Computed values

## V3ScRb2F12 (space group R-3m)
HSE06 hybrid DFT results
computed energy band gap: 0.00 eV

## Al3Ni2Fe (space group P4/mmm)
DFT-LDA results
density of states within about 0.4 eV of the Fermi energy: 0.576 states/eV per atom

## Ti3InN (space group Pm-3m), -1.6% uniaxial strain along [001]
HSE06 hybrid DFT results
strain energy: -5.503 meV atom⁻¹
uniaxial normal stress (compression negative): 3.782 GPa

## D019 GaMn3 (space group P63/mmc)
r2SCAN meta-GGA results
V/N: 14.5 Å3/atom